* Sc2Rh5BeB2 (space group P4/mbm, #127): r2SCAN unit-cell volume (Z = 2) 250.0 Å³
* Au4SnSiSb2 (space group Imma, #74): PET-OMAD-S (machine-learned potential) unit-cell volume 677.0 Å³, number of formula units Z 4
* SbF3 (space group Pm-3m, #221): PBE unit-cell volume 86.59 Å³, number of formula units Z 1, volume per atom 21.65 Å³
* InAlPSb (space group P3m1, #156): PBE unit-cell volume 111.7 Å³, number of formula units Z 1, volume per atom 27.93 Å³
* Al3BP4 (space group P6_3mc, #186): r2SCAN unit-cell volume 290.4 Å³, number of atoms in the cell 16
* Si3Ge5 (space group P-43m, #215): PW91 unit-cell volume (8 atoms) 182.4 Å³, volume per atom 22.81 Å³
* cubic Ag2O (space group Pn-3m, #224): r2SCAN unit-cell volume (6 atoms) 107.6 Å³, volume per atom 17.94 Å³
* ThPt2 (space group Fd-3m): r2SCAN+rVV10 unit-cell volume (24 atoms) 468.9 Å³
* KAgC2 (space group P4/mmm, #123): vdW-DF2 unit-cell volume (Z = 1) 100.3 Å³
* C20H34N2NiO10 (space group P-1, #2): r2SCAN+rVV10 unit-cell volume (67 atoms) 520.6 Å³
* Bi2CuO4 (space group I4/mmm, #139): PBEsol unit-cell volume (14 atoms) 189.4 Å³
* SrC2-II (space group C2/c): r2SCANh unit-cell volume 230.8 Å³, number of formula units Z 4